Computed values

Compound, Space group, Method, Result
sodium (Na), P6₃/mmc, MACE-MPA-0 (machine-learned potential), cell volume 72.93 Å³; number of atoms in the cell 2; volume per atom 36.47 Å³
AlMo₅TaTi, I4mm, GGA-PBEsol, volume of the conventional unit cell (16 atoms) 248.3 Å³; volume per atom 15.52 Å³
MgPtAgIn, F-43m, r²SCAN, unit-cell volume 280.2 Å³; number of atoms in the cell 16
AsRhS, Pca2₁, PET-OMat-S+D3(BJ) (machine-learned potential), cell volume 192.2 Å³; number of formula units Z 4; volume per atom 16.01 Å³
Co₅CuNi₅, Cm, GGA-PBEsol, volume of the conventional unit cell (Z = 2) 230.4 Å³; volume per atom 10.47 Å³
GaO₂SbSe, P4mm, PBEsol+D3(BJ), volume of the unit cell 80.57 Å³; number of atoms in the cell 5
ClN₃S₄, Cmcm, r2SCAN+rVV10, cell volume (32 atoms) 676.2 Å³
Ga₄Ir₂Mn, R3̄m, HSE12s, unit-cell volume (hexagonal axes) 322.7 Å³; number of atoms in the cell 21
AlHSnSr, P3m1, r2SCAN+rVV10, unit cell volume (4 atoms) 88.36 Å³; volume per atom 22.09 Å³
AuMgRhSc, F4̄3m, r²SCAN, volume of the conventional unit cell 271.4 Å³; number of formula units Z 4; volume per atom 16.96 Å³
TaZn₃, I4/mmm, HSEsol, cell volume (16 atoms) 236.1 Å³
Ca₄O₅V, R3̄m, r2SCANh, unit-cell volume (hexagonal axes) 383.7 Å³; number of atoms in the cell 30